- Sn3GePb10 (space group R3m, no. 160): PBEsol volume of the conventional unit cell (hexagonal axes, 42 atoms) 1614 Å³
- SnHgSr2 (space group Fm-3m, no. 225): r2SCAN volume of the conventional unit cell (Z = 4) 521.8 Å³, volume per atom 32.61 Å³
- C12H8CoCuN8O4 (space group C2/c, no. 15): r2SCAN+rVV10 volume of the conventional unit cell (136 atoms) 1695 Å³
- hexagonal GaPtMn (space group P6_3/mmc, no. 194): PBEsol volume of the conventional unit cell 85.86 Å³, number of atoms in the cell 6
- Ag2MgGeS4 (space group I-42m, no. 121): SCAN volume of the conventional unit cell (16 atoms) 354.6 Å³, volume per atom 22.16 Å³
- ThCr2Si2-type Ru2BaAs2: PBEsol volume of the conventional unit cell (10 atoms) 208.1 Å³
- Cs6Au2ClF3 (space group C2/m): r2SCAN+rVV10 volume of the conventional unit cell 780.7 Å³, number of formula units Z 2
- In2Te (space group Cmcm, no. 63): PET-OMAD-S (machine-learned potential) volume of the conventional unit cell 360.8 Å³, number of formula units Z 4
- rock salt nickel(II) oxide: r2SCAN volume of the conventional unit cell (8 atoms) 72.24 Å³, volume per atom 9.030 Å³
- bcc antimony: RPBE volume of the conventional unit cell 55.73 Å³, number of atoms in the cell 2
- PtCo4Nb (space group F-43m, no. 216): HSE06 (remark: doubtful) volume of the conventional unit cell (24 atoms) 316.6 Å³, volume per atom 13.19 Å³
- NiZrB2O6 (space group R-3, no. 148): r2SCAN+U volume of the conventional unit cell (hexagonal axes, Z = 3) 292.8 Å³
- Ag3PtLa2 (space group Pmm2, no. 25): HISS volume of the conventional unit cell (Z = 1) 148.6 Å³
- Zr18Zn17N36 (space group P3m1, no. 156): r2SCAN volume of the conventional unit cell 883.9 Å³, number of formula units Z 1
- TaK7O6 (space group R3, no. 146): PBEsol volume of the conventional unit cell (hexagonal axes, 42 atoms) 740.3 Å³
- Cu3ZnAl2 (space group Cmmm): r2SCAN volume of the conventional unit cell 152.5 Å³, number of formula units Z 2
- Hf4InGaC2 (space group P-6m2): r2SCAN volume of the conventional unit cell 135.1 Å³, number of formula units Z 1
- InBi2Te4 (space group R-3m, no. 166): optB86b-vdW volume of the conventional unit cell (hexagonal axes) 697.6 Å³, number of formula units Z 3
- K2Np3O8(SeO3)2 (space group P-1): r2SCAN+U volume of the conventional unit cell (21 atoms) 357.6 Å³
- Sn4Ni2Pd (space group R-3m, no. 166): HSE06 volume of the conventional unit cell (hexagonal axes) 397.7 Å³, number of formula units Z 3
- CaPdMnGe2 (space group I-4m2): r2SCAN volume of the conventional unit cell (10 atoms) 187.3 Å³
- Al2NP (space group P3m1, no. 156): vdW-DF2 volume of the conventional unit cell 127.0 Å³, number of formula units Z 2, volume per atom 15.87 Å³
- ZrSe2 (space group P21/m): r2SCAN volume of the conventional unit cell (Z = 2) 141.8 Å³
- Al2Ir (space group P4/mmm): MACE-MPA-0 (machine-learned potential) volume of the conventional unit cell (3 atoms) 51.04 Å³
- V3Nb4TiO10 (space group C2/c, no. 15): r2SCAN+U volume of the conventional unit cell 795.6 Å³, number of atoms in the cell 72, volume per atom 11.05 Å³
- TiCl4 (titanium(IV) chloride) (space group I-42m, no. 121): LDA volume of the conventional unit cell 253.6 Å³, number of atoms in the cell 10
- alpha-indium(I) chloride: r2SCAN+rVV10 volume of the conventional unit cell (64 atoms) 1793 Å³, volume per atom 28.01 Å³
- In4Ba6AsP7 (space group P1, no. 1): r2SCAN volume of the conventional unit cell 552.2 Å³, number of formula units Z 1
- SiSe (silicon monoselenide) (space group Cmc2_1, no. 36): r2SCAN volume of the conventional unit cell 204.6 Å³, number of formula units Z 4
- Ni (nickel): r2SCAN volume of the conventional unit cell (4 atoms) 42.09 Å³
- MgSi2O5 (space group Cmcm, no. 63): SevenNet-l3i5 (machine-learned potential) volume of the conventional unit cell (32 atoms) 313.1 Å³
- InBa3Se4Cl (space group I4/mcm, no. 140): r2SCAN+rVV10 volume of the conventional unit cell (36 atoms) 1101 Å³, volume per atom 30.59 Å³